DFT results

r2SCAN+rVV10 gives C5H8CuO5 (space group #14) a layer net moment of 1 μB per formula unit, a layer thickness between outermost nuclei of 8.72 Å, a layer spacing in the crystal of 8.28 Å and a shortest contact between layers of 2.24 Å.